RhPt2 (space group #63) | DFT (r2SCAN) | net moment: 1.68 μB/formula unit